{"compound": "Co₂PdRhSe₆", "space_group": "R3", "method": "DFT (r2SCAN)", "energy above the convex hull [meV per atom]": 73, "cohesive energy of the solid [eV per atom]": 3.74, "density of states at the Fermi level [per eV per atom]": 0.38, "γ_band [mJ/(mol K²)]": 8.9, "ρ [g/cm³]": 7.30}
{"compound": "Li₂PtAl₂", "space_group": "R3̄m", "method": "DFT (r2SCAN)", "energy above the convex hull [meV per atom]": 0.0, "cohesive energy of the solid [eV per atom]": 3.94, "density of states at the Fermi level [per eV per atom]": 0.24, "γ_band [mJ/(mol K²)]": 2.90, "ρ [g/cm³]": 6.10, "formation energy per atom including spin-orbit coupling [eV per atom]": -0.733}
{"compound": "ZrCo4Zn8", "space_group": "I4/mmm", "method": "DFT (r2SCAN)", "energy above the convex hull [meV per atom]": 31, "cohesive energy of the solid [eV per atom]": 2.92, "density of states at the Fermi level [per eV per atom]": 0.50, "γ_band [mJ/(mol K²)]": 15.2, "ρ [g/cm³]": 8.03}
{"compound": "Mo₂RuSi", "space_group": "Immm", "method": "DFT (r2SCAN)", "energy above the convex hull [meV per atom]": 90, "cohesive energy of the solid [eV per atom]": 5.82, "density of states at the Fermi level [per eV per atom]": 0.52, "γ_band [mJ/(mol K²)]": 4.92, "ρ [g/cm³]": 9.49}